Calculated properties

Calculations on Ga₃PtY [I4mm, tetragonal] with r²SCAN yield a cell volume V of 187.5 Å³ and a number of formula units Z of 2.
Calculations on MgGeSbAs [I2₁2₁2₁, orthorhombic] with r²SCAN yield a cell volume V of 445.6 Å³ and a number of formula units Z of 4.
Calculations on WTiSi₄ [C2/m, monoclinic] with r²SCAN yield a cell volume V of 341.7 Å³ and a number of atoms in the cell of 24.
Calculations on RuLaSrBaO₆ [R3, rhombohedral] with r²SCAN (remark: not the ground state) yield a cell volume V (hexagonal axes, 30 atoms) of 457.6 Å³.
Calculations on Cs2NaAlF6 [P-6m2] with r²SCAN yield a cell volume V (20 atoms) of 347.6 Å³.
Calculations on K2ClBr [P4/mmm] with r2SCANh yield a cell volume V of 134.6 Å³, a number of atoms in the cell of 4 and a volume per atom of 33.65 Å³.
Calculations on Ga₃InN₃Sb [P3m1, trigonal] with HSE yield a cell volume V of 131.7 Å³, a number of formula units Z of 1 and a volume per atom of 16.46 Å³.
With r²SCAN, we obtain for Ga₂Au₃Sr [P6/mmm, hexagonal] (remark: doubtful) a cell volume V of 123.9 Å³, a number of formula units Z of 1 and a volume per atom of 20.66 Å³.
With r²SCAN, we obtain for TlCuTiN2 [P-4m2] a cell volume V (Z = 1) of 82.29 Å³.
Calculations on MoMnP₂ [P6₃/mmc, hexagonal] with HSE (remark: doubtful) yield a cell volume V (8 atoms) of 113.6 Å³.
Calculations on manganese [P4₁32, cubic] with PET-MAD-S 1.6 (machine-learned potential) yield a cell volume V of 212.2 Å³, a number of atoms in the cell of 20 and a volume per atom of 10.61 Å³.
Calculations on ilmenite-type zinc metasilicate with PBE+rVV10L yield a cell volume V (hexagonal axes) of 277.4 Å³, a number of formula units Z of 6 and a volume per atom of 9.246 Å³.
With r²SCAN, we obtain for Sr₃O₇ [C2, monoclinic] a cell volume V (20 atoms) of 289.2 Å³.
With HSE, we obtain for tetragonal tungsten trioxide [P4/nmm, tetragonal] a cell volume V of 111.1 Å³ and a number of atoms in the cell of 8.
Calculations on Ga₂In₅ [Ibam, orthorhombic] with r²SCAN yield a cell volume V of 675.1 Å³ and a number of atoms in the cell of 28.
Calculations on Zn₂CuPt [Fm3̄m, cubic] with r2SCAN+rVV10 yield a cell volume V (Z = 4) of 212.6 Å³.
Calculations on PoTe₂ [P3̄m1, trigonal] with r2SCAN+rVV10 yield a cell volume V (3 atoms) of 106.2 Å³.
With r²SCAN, we obtain for Ti₃Pt₃Ge₂Sn [I4̄m2, tetragonal] a cell volume V of 328.8 Å³ and a number of atoms in the cell of 18.
With r2SCAN+rVV10, we obtain for TiHfFeLiO₆ [R3, rhombohedral] a cell volume V (hexagonal axes, 30 atoms) of 317.6 Å³.
With SevenNet-l3i5 (machine-learned potential), we obtain for Al₂TiYO₆ [I4̄2m, tetragonal] a cell volume V (Z = 2) of 195.5 Å³.
Calculations on wurtzite aluminum antimonide with SCAN yield a cell volume V of 117.6 Å³, a number of atoms in the cell of 4 and a volume per atom of 29.39 Å³.
With GGA-PBE, we obtain for W3AlMo2N6 [Cm] a cell volume V (24 atoms) of 240.2 Å³ and a volume per atom of 10.01 Å³.
Calculations on ZnMn [Pm3̄m, cubic] with GGA-PBEsol yield a cell volume V of 25.44 Å³, a number of atoms in the cell of 2 and a volume per atom of 12.72 Å³.
Calculations on magnesium nitrate [Pca2₁, orthorhombic] with r²SCAN yield a cell volume V of 836.6 Å³, a number of formula units Z of 8 and a volume per atom of 11.62 Å³.
Calculations on ThIn4C4 [I4/m] with r²SCAN yield a cell volume V (Z = 2) of 294.7 Å³.
Calculations on Cd₂SiGeO₆ [R3, rhombohedral] with MACE-MPA-0+D3(BJ) (machine-learned potential) yield a cell volume V (hexagonal axes, 30 atoms) of 330.8 Å³.
Calculations on ZnCoRuY₂ [Imm2, orthorhombic] with r2SCAN+rVV10 yield a cell volume V (10 atoms) of 187.2 Å³.
Calculations on W₃SiN₆ [P6̄m2, hexagonal] with r²SCAN yield a cell volume V of 895.2 Å³, a number of formula units Z of 8 and a volume per atom of 11.19 Å³.
With PET-OMAD-S (machine-learned potential), we obtain for Na₄IF₃ [Pm3̄m, cubic] a cell volume V of 159.7 Å³, a number of atoms in the cell of 8 and a volume per atom of 19.96 Å³.
With GFN1-xTB (tight binding), we obtain for 14H-SiC [P3m1] a cell volume V (28 atoms) of 316.0 Å³.
Calculations on LuNbO2Se2 [P-4m2] with LDA yield a cell volume V of 110.2 Å³ and a number of formula units Z of 1.
Calculations on Mo₆C₅ [C2/m, monoclinic] with r²SCAN yield a cell volume V (22 atoms) of 239.8 Å³.